Calculations on the (102) facet of Ir2ScY in P4/mmm (outermost layer Ir, subsurface YSc) with r2SCAN meta-GGA yield an E_surf of 1.77 J/m^2.